First-principles data

DFT (r2SCAN) gives tetragonal Fe1 Ga1 Ir2 (space group No. 139) an Ir 5d PDOS at E_F (states/eV/Ir atom) of 0.38, a Fe 3d PDOS at E_F (states/eV/Fe atom) of 0.71, a Ga 4s PDOS at E_F (states/eV/Ga atom) of 0.019 and a Ga 4p PDOS at E_F (states/eV/Ga atom) of 0.11. DFT (r2SCAN) gives PbTeF6 (space group P21/c) an elastic stiffness constant C11 of 50.2 GPa, an elastic stiffness constant C12 of 15.5 GPa, an elastic stiffness constant C13 of 16.8 GPa, an elastic stiffness constant C22 of 41.9 GPa, an elastic stiffness constant C23 of 14.9 GPa and an elastic stiffness constant C33 of 44.9 GPa. r2SCAN+rVV10 shifted to the HSE06 gap predicts that orthorhombic Ba1 Br3 Tl1 (space group No. 63) has an optical absorption edge at 1 μm⁻¹ (direct transitions only) of 4.73 eV, a computed blueshift of the absorption onset from the bandgap of 0.30 eV, an optical absorption edge at 10 μm⁻¹ (direct transitions only) of 5.22 eV, a coefficient of direct absorption for 589 nm light of 0.00 per μm and an ideal PCE at 0.5 μm absorber thickness (direct transitions only) of 0.0 %. r2SCAN+rVV10 shifted to the HSE06 gap gives orthorhombic bismuth selenide a real part of the refractive index for E ∥ a at 589 nm of 4.67, a refractive index for 589 nm light polarised parallel to the b-axis of 5.73 and a refractive index along the c axis at 589 nm of 5.21. DFT (r2SCAN) predicts that monoclinic barium indate(001) (space group No. 15) (half a plane of BaO2 termination above In, from the bulk band edges) has a surface EA of 3.90 eV. DFT (PBEsol) predicts that orthorhombic As4 Ga1 In4 P1 (space group No. 44) (-1.6% uniaxial strain parallel to [010]) has a strain energy E_s of 1.695 meV atom⁻¹ and a uniaxial stress (tension positive) of -1.295 GPa. SCAN0 predicts that monoclinic Cs2 S3 Si1 (space group No. 12) (-1.5% uniaxial strain parallel to [010]) has a computed minimum direct band gap of 5.009 eV. DFT (r2SCAN) gives Nb4SnGeB2 (space group P-6m2) an ε_2^inter(0.5 eV) of 73, an ε_2^inter(0.75 eV) of 34, an ε_2^inter(1 eV) of 27, an ε_2^inter(1.25 eV) of 20, an ε_2^inter(1.5 eV) of 19 and an ε_2^inter(2 eV) of 15. DFT (r2SCAN) gives the (011) surface of Hf3InN (space group Cmcm) a surface energy γ of 1.83 J/m2. r2SCAN+D3(BJ) gives rhombohedral P1 Se2 Sn2 (space group No. 166) (remark: doubtful: it includes the strain energy of another functional's geometry) a ΔH_f of -0.29 eV/atom. r2SCAN+rVV10 predicts that rhombohedral Sb2 Sn1 Te4 (space group No. 166) has a G of 23 GPa and an E of 55 GPa. DFT (r2SCAN) predicts that monoclinic Ba1 O5 Sn1 Zr1 (space group No. 15) (remark: doubtful) has a hole effective mass (harmonic mean over directions) of 0.839 m₀. DFT (r2SCAN) gives MoRuCo (space group Amm2) (+1% biaxial strain in the (001) plane) a DOS near E_F (about ±0.2 eV) of 0.975 states/eV per atom, a strain energy E_s of 4.236 meV atom⁻¹ and a ⟨σ_∥⟩ (tension positive) of 5.078 GPa. DFT (r2SCAN) predicts that cubic tin disulfide (space group No. 227) has a κ_L along the highest-κ direction at 300 K (r2SCAN, BTE) of 6.50 W/(m·K). DFT (r2SCAN) gives BaSn4 (space group I4/mmm) a resistivity × MFP, worst axis of 93.2 ×10⁻¹⁶ Ω m². hybrid DFT (HSE06) predicts that Zn4Si10O23F2 (space group P21212) has a computed minimum direct energy gap of 5.87 eV. DFT (r2SCAN) gives monoclinic Ag1 S3 Sr1 Y1 (space group No. 11) an energy above the hull (EAH) of 22 meV atom⁻¹, an E_coh of 4.80 eV/atom and a ρ of 4.43 g/cc. DFT (r2SCAN) predicts that monoclinic lutetium tantalate (space group No. 13) (+2.4% uniaxial strain parallel to [010]) has a lowest zone-center optical phonon frequency (negative if imaginary) of 64.77 1/cm. r2SCAN+rVV10 predicts that monoclinic C12H14CdCl2N2 (space group No. 14) has an electric field gradient V_zz at Cl of -6.28 ×10²¹ V/m², an asymmetry parameter η of the Cl EFG tensor of 0.13, an absolute value of eQV_zz/h at the chlorine nucleus of 12.4 MHz and a Cl NQR frequency ν_NQR (highest line) of 6.22 MHz. DFT (r2SCAN) predicts that Na2CuBe2O4 (space group C2/m) has a computed minimum direct energy gap of 1.75 eV. DFT (r2SCAN) gives K2SrCu4O8 (space group Immm) a bulk modulus B_0 of 58 GPa. vdW-DF3-opt2 predicts that orthorhombic Au1 H2 I4 Rb1 (space group No. 23) has a lowest zone-center optical phonon frequency (negative if imaginary) of -26.48 1/cm. vdW-DF2 predicts that tetragonal N1 O5 V1 (space group No. 129) has an average electron effective mass of 2.36 m₀. rVV10 predicts that hexagonal C2 Ga1 V3 (space group No. 194) has a computed E_g of 0.00 eV. DFT (r2SCAN) predicts that Y3Co2Ge4 (space group C2/m) has a root-mean-square displacement of Y along one axis at 0 K of 0.038 Å, a root-mean-square displacement of Co along one axis at 0 K of 0.042 Å and a root-mean-square displacement of Ge along one axis at 0 K of 0.041 Å. r2SCAN, from the optical spectrum gives tetragonal Nb5 W4 (space group No. 139) a plasma frequency ω_p of the free electrons of 6.59 eV. DFT (r2SCAN) predicts that monoclinic Ba1 Cu1 S3 Y1 (space group No. 11) has a ΔH_f of -1.96 eV/atom. SevenNet-l3i5 (machine-learned potential) predicts that Ba2ScO4 (space group I4/mmm) has a lowest zone-center optical phonon frequency (negative if imaginary) of 72.94 1/cm. DFT (r2SCAN) gives monoclinic Co1 Ru5 Sn6 (space group No. 12) (biaxial ε_∥ = +2.4%, (001) plane) (remark: doubtful) a strain energy E_s of 11.84 meV atom⁻¹ and a ⟨σ_∥⟩ (tension positive) of 3.339 GPa. LAK gives hexagonal N1 S1 Sc2 (space group No. 194) a DOS near E_F (about ±0.2 eV) of 0.394 states/eV per atom. r2SCAN+rVV10 predicts that triclinic C20H14I2N4O2 (space group No. 2) has an average Bader charge of C of 0.25 e, an average Bader charge of O of -1.25 e, an average Bader charge of N of -1.33 e and an average Bader charge of I of 0.47 e. r2SCAN+rVV10 predicts that monoclinic C15H19NO4S (space group No. 4) has an energy above the hull (EAH) of 153 meV atom⁻¹, an E_coh of 4.76 eV/atom and a ρ of 1.43 g/cc.